Crystal  Symmetry  System  Theory  Remark  Result
Ni2IrPd  P4/mmm  -  r2SCAN  -  Drude plasma frequency 3.92 eV; √⟨v_F²⟩ 3.08 ×10⁵ m/s; product of electrical resistivity ρ and carrier mean free path λ 11.5 ×10⁻¹⁶ Ω m²; minimum unscreened plasma frequency 1.88 eV; maximum plasma frequency 4.62 eV; ρ × λ (best axis) 8.45 ×10⁻¹⁶ Ω m²
orthorhombic Ga9Ru2Y3  #71  -  r2SCAN  -  Drude plasma frequency 2.41 eV; √⟨v_F²⟩ 3.54 ×10⁵ m/s; product of electrical resistivity ρ and carrier mean free path λ 35.3 ×10⁻¹⁶ Ω m²; minimum unscreened plasma frequency 1.68 eV; maximum plasma frequency 3.02 eV; ρ × λ (best axis) 23.6 ×10⁻¹⁶ Ω m²
orthorhombic Nb2MgS4  #58  absolute temperature 600 K  r2SCAN  -  lattice thermal conductivity (κ_l) along [100] 8.3 W/m·K; κ_ph ∥ b 2.3 W/m·K; lattice thermal conductivity κ_l in the c direction 9.7 W/m·K
orthorhombic Mg4Te3S  #31  substitutional Tb on the Mg site (Tb(Mg)), 4b position, fractional coordinates 0.23, 0.68, 0.0  r2SCAN+rVV10 with HSE06 band edges  further charges may be stable; 4f levels left out  E(+/0) - E_VBM 2.62 eV; E_CBM - E(+/0) 0.72 eV
tetragonal PtNi2Fe4  #123  -  r2SCAN  -  Fermi-level density of states 0.61 per eV per atom
MgYAuCu  F-43m  (110) surface, 7.1 Å film  r2SCAN  -  surface energy σ 1.1 J/m^2
perovskite VKF3  -  -  r2SCAN+U  -  11 component of the elastic stiffness tensor in Voigt notation 170 GPa; 12 component of the elastic stiffness tensor in Voigt notation 28.3 GPa; 44 component of the elastic stiffness tensor in Voigt notation 23.9 GPa
hexagonal VHf6As2  #189  -  r2SCAN  -  maximum ρλ over the transport axes 24.6 ×10⁻¹⁶ Ω m²
orthorhombic Pd3Se2  #63  (100) face, d_slab = 3.6 Å  LDA  -  work function Φ 5.1 eV
tetragonal Fe2UP2  #139  -  r2SCAN  -  size of the spin moment per uranium atom with spin-orbit interaction included 1.97 Bohr magnetons; size of the spin moment per iron atom with spin-orbit interaction included 1.78 Bohr magnetons; total m_s (with SOC) 1.14 μB per formula unit
NaMoF6  C2/m  -  r2SCAN+U  -  effective mass of electrons 18.00 m_e
monoclinic BiCs4Sb3  #4  (001) face  r2SCAN  -  surface energy σ 0.2 J/m^2